Calculated properties

According to a learned potential, harmonic, on a structure that the potential relaxed and DFT didn't, Ga2 P1 Sb1 [I-42d] has an ω_upper/ω_lower of the lowest phonon gap (MLIP, 1 if none) of 1.4, a MLIP zero-point energy E_ZPE of 36.9 meV per atom and a vibrational entropy at 298 K by a learned potential of 126.0 J/(mol K).
At the r²SCAN, quasi-harmonic to first order, at constant pressure, with the electrons' part, if any level, Cs2NaErF6 double perovskite shows a r2SCAN isobaric heat capacity at 300 K of 239 J/(mol K).